## CsAg4I5 (P2_13, No. 198)
r²SCAN+rVV10 results
bulk modulus K: 10 GPa

## Na2CoHfF8 (Cmmm)
r²SCAN+U results
cobalt site moment: 2.56 Bohr magnetons

## La5MgRe3O16 (P-1, No. 2)
HSE results
maximum absolute site-projected moment within Re spheres: 0.88 Bohr magnetons

## Mo2NiPt (Pmm2, No. 25), 3 + 3 superlattice
HSE results
formation energy: -0.09 eV/atom

## BaAgAuGeSe4 (C2, No. 5), at 300 K
r²SCAN+rVV10 results
a-axis κ_ph within one 100 nm crystallite: 0.59 W/mK
b-axis lattice thermal conductivity of a single 100 nm grain: 0.49 W/mK
intragranular κ_lat along the c axis (grain size 100 nm): 0.79 W/mK

## C6H22N4O16P4Zn4 (P-1, No. 2)
r²SCAN+rVV10 results
E_hull: 71 meV/atom
cohesive energy E_c: 4.38 eV/atom
mass density: 2.74 g/cm3

## InAl4NSb4 (I-4, No. 82), at 1 GPa
HSE results
a: 9.133 Å
c lattice constant: 5.808 Å
mass density: 4.962 g/cm3
average nearest-neighbor distance: 2.312 Å
⟨d_NN⟩ (N site, 4-fold coordination): 1.943 Å

## MoMnRh2 (I4/mmm, No. 139)
r²SCAN results
reflectivity (450 nm): 64 %
reflectivity (550 nm): 62 %
reflectivity (633 nm): 63 %
reflectivity (650 nm): 62 %